DFT results

With DFT-HSE06, we obtain for SnIn2O5 (space group Pnma) a theoretical smallest direct band-gap energy E_g,dir of 2.65 eV and a theoretical band gap in the presence of spin-orbit coupling of 2.51 eV.

With DFT-r2SCAN, we obtain for LaAu3Zn9 (space group C2/m) a heat of formation of -0.27 eV per atom.